{"compound": "Sr2YUS6", "space_group": "#14", "method": "r2SCAN+rVV10", "theoretical bandgap [eV]": 1.4}
{"compound": "cubic Sc2O3", "space_group": "Ia-3", "method": "PBE0", "ΔEf [eV/atom]": -3.8, "experiment": "formation enthalpy = -1909.9 kJ/mol (298 K)"}
{"compound": "Rb2NaMnF6", "space_group": "#139", "method": "r2SCAN+U", "Curie temp. [K]": 0.75, "mean-field ordering temperature [K]": 1.3, "paramagnetic Curie temperature θp [K]": 1.3, "total magnon bandwidth W_mag [meV]": 0.55, "spin stiffness D [meV Å²]": 0.59, "magnetic exchange stiffness (Aex) [pJ/m]": 0.01, "experiment": "Curie-Weiss temperature = -8 K (powder, magnetic susceptibility)"}
{"compound": "LiFeAs", "space_group": "P4/nmm", "method": "DFT (r2SCAN)", "Fe–As nearest-neighbor distance [Å]": 2.45, "Li–As nearest-neighbor distance [Å]": 2.66}
{"compound": "Co4Ni", "space_group": "#71", "system": "-1.2% (100) biaxial strain", "method": "PET-OMat-S (machine-learned potential)", "minimum optical phonon frequency ω_min at the Γ point (imaginary modes negative) [cm⁻¹]": 120.7}
{"compound": "LaAu2Ga2", "space_group": "#139", "method": "DFT (r2SCAN)", "ε″ (interband, 0.5 eV)": 44, "ε″ (interband, 0.75 eV)": 33, "ε″ (interband, 1 eV)": 28, "ε″ (interband, 1.25 eV)": 29, "ε″ (interband, 1.5 eV)": 25, "ε″ (interband, 2 eV)": 16}
{"compound": "BaAgO2", "space_group": "#65", "method": "hybrid DFT (HSE06)", "bulk modulus B0 [GPa]": 92}
{"compound": "LaCoB", "space_group": "P4/nmm", "method": "r2SCAN+rVV10", "mean interband ε″ (800–2500 nm)": 29}
{"compound": "Na(H3PO4)(HSO4)", "space_group": "#4", "method": "r2SCAN+rVV10 and r2SCAN", "frequency of the most intense IR-active phonon [cm⁻¹]": 2929, "intensity of the strongest infrared line [km/mol]": 3697, "sum of IR intensities [km/mol]": 18817, "highest longitudinal-optic (LO) polar mode frequency [cm⁻¹]": 3177}
{"compound": "TiAuZn", "space_group": "#189", "method": "DFT (r2SCAN)", "magnetization M [Bohr magnetons per atom]": 0.1}
{"compound": "PaSn2Br8", "space_group": "#12", "method": "r2SCAN+rVV10", "electron mass parallel to the b-axis [m0]": 12}
{"compound": "Cu4Ge", "space_group": "#125", "method": "DFT (r2SCAN)", "589 nm reflectivity [%]": 72.69, "real refractive index (589 nm)": 2.453, "k (589 nm)": 4.899, "real refractive index (193 nm)": 0.898, "k (193 nm)": 2.075}
{"compound": "Pd3Cu2Au8", "space_group": "#10", "method": "DFT (r2SCAN)", "mean interband ε″ (800–2500 nm)": 38}
{"compound": "Ca2Mg2PuN4", "space_group": "#12", "method": "DFT (r2SCAN)", "ΔEf [eV/atom]": -1.2}
{"compound": "Hf2TiRu3", "space_group": "P4/mmm", "method": "DFT (r2SCAN)", "ε″ (interband, 3 eV)": 24, "ε″ (interband, 5 eV)": 16}
{"compound": "Nb16CuPt", "space_group": "#65", "system": "+1.6% (010) biaxial strain", "method": "hybrid DFT (HSE06)", "D(E) averaged from about 0.4 eV below to about 0.4 eV above EF [states/eV per atom]": 0.781, "elastic strain energy [meV atom⁻¹]": 5.719, "mean in-plane stress σ∥ (positive = tensile) [GPa]": 3.087}
{"compound": "La2YMg3Ir2Pt", "space_group": "Amm2", "method": "DFT (r2SCAN)", "unscreened plasma frequency [eV]": 2.71, "root-mean-square Fermi velocity [×10⁵ m/s]": 3.54, "ρλ [×10⁻¹⁶ Ω m²]": 25.4, "ħω_p,min [eV]": 2.25, "highest plasma frequency ωp in any direction [eV]": 3.32, "best-axis ρλ [×10⁻¹⁶ Ω m²]": 16.8}
{"compound": "LaRhAuGe2", "space_group": "P4/nmm", "method": "DFT (r2SCAN)", "Rh–Ge nearest-neighbor distance [Å]": 2.40, "Au–Ge nearest-neighbor distance [Å]": 2.69, "La–Ge nearest-neighbor distance [Å]": 3.30}
{"compound": "FeIr4Zn2Sn", "space_group": "#123", "method": "DFT (r2SCAN)", "volume [Å³/atom]": 14}
{"compound": "K2SrBe2F8", "space_group": "#166", "system": "conduction electrons", "method": "r2SCAN + SOC", "thermoelectric power (TEP) at 300 K with doping of 1e+18 per cubic centimetre [uV/K]": -421, "thermoelectric power (TEP) at 300 K with doping of 1e+19 per cubic centimetre [uV/K]": -229, "thermoelectric power (TEP) at 300 K with doping of 1e+20 per cubic centimetre [uV/K]": -77}
{"compound": "SrYCuTeS2", "space_group": "#63", "method": "r2SCAN+rVV10", "theoretical bandgap [eV]": 1.0}
{"compound": "TaS2 (0001)/hexagonal CdSe (0001)A junction", "method": "r2SCAN+rVV10", "remark": "this method failed a lab check: work of separation", "work of interfacial separation [J/m²]": 0.370}
{"compound": "C16H19NO2", "space_group": "#5", "method": "r2SCAN+rVV10", "ΔEf [eV/atom]": -0.2}
{"compound": "ordered Ge0.2Si0.8", "space_group": "#141", "method": "PET-OMAD-S (machine-learned potential)", "ΔEf [eV/atom]": 0.0}